{"compound": "tetragonal F4 O2 Te1 Tl2", "space_group": "No. 87", "method": "mBJ", "effective mass of electrons [mₑ]": 1.45}
{"compound": "tetragonal Ce1 Cu2 Sn2", "space_group": "No. 129", "method": "DFT (r2SCAN)", "largest magnetic moment from the spin density integrated over an atomic sphere [μB]": 1.03}